Calculated properties

| compound | symmetry | system | theory | result |
|---|---|---|---|---|
| MoMnCoGa | F-43m | - | GGA-PBEsol | reflectance at 589 nm 62.03 %; index of refraction at 193 nm 1.512; imaginary refractive index (193 nm) 2.154 |
| Ge8S3Se4Te | P4/mmm | - | r²SCAN | reflectance at 589 nm 65.87 %; index of refraction at 589 nm 5.274; imaginary refractive index (589 nm) 4.737; index of refraction at 193 nm 0.800; imaginary refractive index (193 nm) 1.524 |
| SnPbSeTe | P4/nmm | -0.75% biaxial strain in the (001) plane | rev-vdW-DF2 | reflectance at 589 nm 63.80 %; index of refraction at 193 nm 1.285; imaginary refractive index (193 nm) 1.709 |
| AuHg2InS4 | Cm | - | r²SCAN+D4 | reflectance at 589 nm 24.08 %; index of refraction at 589 nm 2.811; imaginary refractive index (589 nm) 0.535; index of refraction at 193 nm 2.129; imaginary refractive index (193 nm) 1.395 |
| ScAgSn | P-6m2 | - | r²SCAN | reflectance at 589 nm 52.26 %; index of refraction at 589 nm 3.505; imaginary refractive index (589 nm) 3.012; index of refraction at 193 nm 1.062; imaginary refractive index (193 nm) 2.240 |
| V2FeCu5 | P-4m2 | - | GGA-PBEsol | reflectance at 589 nm 59.54 %; index of refraction at 589 nm 3.626; imaginary refractive index (589 nm) 3.801; index of refraction at 193 nm 1.513; imaginary refractive index (193 nm) 1.348 |
| Th2FeSnN2As2 | P-4m2 | - | GGA-PBEsol | reflectance at 589 nm 43.23 %; index of refraction at 589 nm 4.232; imaginary refractive index (589 nm) 1.563; index of refraction at 193 nm 1.264; imaginary refractive index (193 nm) 2.389 |
| α-TiPt | - | +4.5% uniaxial strain along [010] | r²SCAN+rVV10 | reflectance at 589 nm 48.94 %; index of refraction at 589 nm 3.307; imaginary refractive index (589 nm) 2.712; index of refraction at 193 nm 1.538; imaginary refractive index (193 nm) 2.498 |
| Mg2Y3 | P4/mmm | at 4.5 GPa | revTPSS | reflectance at 589 nm 55.04 %; index of refraction at 589 nm 2.832; imaginary refractive index (589 nm) 3.242; imaginary refractive index (193 nm) 1.772 |
| Yb3InC | Pm-3m | - | r²SCAN | reflectance at 589 nm 62.82 %; index of refraction at 589 nm 1.090; imaginary refractive index (589 nm) 2.713; index of refraction at 193 nm 0.910; imaginary refractive index (193 nm) 1.343 |